First-principles data

K3AlBiAs (Pmc21) was studied in r2SCAN, where its conventional cell volume equals 375.7 Å³, its number of formula units Z equals 2 and its volume per atom equals 31.31 Å³.

PtSeTe (P-3m1) was studied in optB88-vdW, where its conventional cell volume (Z = 2) equals 145.3 Å³.

RbC8 (Fddd) was studied in HSE06, where its conventional cell volume equals 954.7 Å³ and its number of atoms in the cell equals 72.

Within r2SCAN, kesterite ZnCu2SiS4 (I-4) is found to have a conventional cell volume (Z = 2) of 286.7 Å³.

AuSbTe3 (R-3m) was studied in r2SCAN+D4, where its conventional cell volume (hexagonal axes, 30 atoms) equals 840.0 Å³ and its volume per atom equals 28.00 Å³.

SnPO4 (P21/c) was studied in r2SCAN, where its conventional cell volume equals 644.6 Å³, its number of atoms in the cell equals 48 and its volume per atom equals 13.43 Å³.

AuBa2N (R3m) was studied in HSE06, where its conventional cell volume (hexagonal axes, 12 atoms) equals 341.6 Å³.

Within r2SCAN+rVV10, VCs3S4 (Pnma) is found to have a conventional cell volume of 1073 Å³ and a number of atoms in the cell of 32.

NiSe4S2Br2 (P-1) was studied in r2SCAN+rVV10, where its conventional cell volume equals 224.0 Å³ and its number of atoms in the cell equals 9.

MnRhO2(SeO3) (P-1) was studied in r2SCAN+U+rVV10, where its conventional cell volume equals 210.2 Å³ and its number of atoms in the cell equals 16.

Within PET-OMat-S (machine-learned potential), BaSrZr2O6 (P4/mmm) is found to have a conventional cell volume of 148.6 Å³ and a number of formula units Z of 1.

Within r2SCAN, Al6Pd5Ir (Immm) is found to have a conventional cell volume (Z = 2) of 338.2 Å³.